We ran r²SCAN+rVV10 with HSE06 band edges on P42/nmc ZrO2(001) on P21/c TaON(100) and found that its valence band offset Ev(ZrO2) − Ev(TaON) is -1.76 eV and its conduction band offset Ec(ZrO2) − Ec(TaON) is 0.86 eV.